Compound	Symmetry	System	Theory	Remark	Result
Sc5MgRh4	P4/mmm	-	DFT (r2SCAN)	-	wavelength (dip in reflectance) 410 nm; reflectance (dip in reflectance) 30 %
Ca₈IrSn₂	#12	-	DFT (r2SCAN)	-	energy of formation -0.49 eV/atom
LaV₀.₅Ti₀.₅O₃	#62	random substitutional alloy	hybrid DFT (HSE06)	-	calculated band gap 1.03 eV
Cs₂LiLa(BO₃)₂	#57	300 K	DFT (r2SCAN)	-	lattice thermal conductivity 0.94 W/(m K); isotopically pure lattice thermal conductivity 0.95 W/(m K); lattice thermal conductivity in 100 nm grains 0.82 W/(m K); lattice thermal diffusivity 0.51 mm²/s; isochoric heat capacity 1.85 MJ/(m³ K)
CuZn₂Ga₈	#12	-	DFT (r2SCAN)	-	permittivity at 633 nm (ε1) -28; permittivity at 633 nm (ε2) 33
Y3Ir2Ge4	C2/m	-	DFT (r2SCAN)	-	mean Bader charge (Y) 1.74 e; mean Bader charge (Ir) -1.57 e; mean Bader charge (Ge) -0.52 e
ZrRhAl₅	#123	-	DFT (r2SCAN)	-	lattice constant a 4.174 Å; lattice constant c 6.754 Å; density 4.643 g/cm³; mean distance to the nearest neighbour 2.609 Å; shortest distance from Al to its first shell of neighbours 2.494 Å; longest distance from Al to its first shell of neighbours 2.952 Å
β-Ga2O3–β-(Al0.75In0.25)2O3 heterointerface on a (001) β-(Al0.75In0.25)2O3 substrate	-	-	a dielectric-dependent hybrid + SOC	this method failed a lab check: barrier for holes	hole barrier from the first layer into the second 0.256 eV
InTaO4	C2/m	at 300 K	DFT (r2SCAN)	-	lattice thermal conductivity within one 100 nm grain (a) 3.2 W/(m K); lattice thermal conductivity within one 100 nm grain (b) 7.1 W/(m K); lattice thermal conductivity within one 100 nm grain (c) 2.9 W/(m K)
β-Al₀.₂₅In₀.₅Ga₁.₂₅O₃–β-Al₁.₂₅In₀.₂₅Ga₀.₅O₃ heterointerface on a (010) β-Ga₂O₃ substrate	-	-	a dielectric-dependent hybrid + SOC	-	electron barrier from the first layer into the second 1.09 eV; calculated first layer's gap 4.58 eV; calculated second layer's gap 5.92 eV
Ti2RhPdGa2	P-6m2	-	DFT (r2SCAN)	-	colour CIELAB (L*) 79; colour CIELAB (a*) 2; colour CIELAB (b*) 0.00; colour CIELAB (C*) 2
CuAl	#198	-	DFT (r2SCAN)	-	nearest neighbours (Cu–Al) 2.46 Å